First-principles data

YPd15Sb4 (P4/mmm); r2SCAN meta-GGA; E_hull: 54 meV/atom; cohesive energy: 4.25 eV atom⁻¹; D(EF): 0.51 per eV per atom; bare linear specific-heat coefficient γb: 24.0 mJ/(mol K²); mass per unit volume: 10.98 g/cm3; energy of formation including the spin-orbit interaction: -0.457 eV atom⁻¹